Calculated properties

1. omega-titanium, [1-100] axis strained uniaxially by -2.4%: DFT-r2SCAN ⟨vF⟩ 2.326 10⁵ m/s, E_strained − E_unstrained 5.583 meV/atom, uniaxial stress (+ tensile, − compressive) -4.265 GPa
2. Nb2AlC MAX phase in P6_3/mmc: PBE0 incompressibility 181 GPa [lab value: bulk modulus 165 GPa (sound velocities)]
3. t-CPPD (Ca2P2O7·2H2O), T = 300 K: DFT-r2SCAN frequency ω at which the normalized cumulative κL of 100 nm grains reaches 50% 64 cm-1, frequency ω at which the normalized cumulative κL of 100 nm grains reaches 90% 185 cm-1
4. L10 NiPt in P4/mmm: DFT-PBEsol (remark: without LO-TO splitting) ω_max(Γ) 248 cm-1
5. La2 Mg1 Ni2 in Cmmm: DFT-r2SCAN Bader volume averaged over La sites 25.2 Å^3, Bader volume averaged over Mg sites 23.7 Å^3, Bader volume averaged over Ni sites 21.9 Å^3
6. Ir3 Se2 Te4 in C2/m: DFT-r2SCAN (remark: metallic, and in good metals electrons carry most of the heat) Pugh ratio (K/G) 1.80, longitudinal wave speed cL 4.19 km s⁻¹, transverse sound velocity 2.37 km s⁻¹, average sound velocity 2.63 km s⁻¹, Debye temperature (ΘD) 277 K, minimal lattice thermal conductivity (k_min) 0.62 W/m-K
7. Rh5 Ti1 Zr2 in Pbam: DFT-r2SCAN reflectance at 450 nm 50 %, reflectance at 550 nm 53 %, reflectance at 633 nm 53 %, reflectance at 650 nm 53 %
8. Sc(NO3)2(OH)·3H2O in P-1: r2SCAN+rVV10 DOS effective mass md* of the conduction band 4.5 m0, CB effective density of states at 300 K 2.4e+20 cm⁻³, ΔE to next CB 0.12 eV, mh 27 m0, hole DOS effective mass 18 m0, valence-band effective DOS at 300 K 1.9e+21 cm⁻³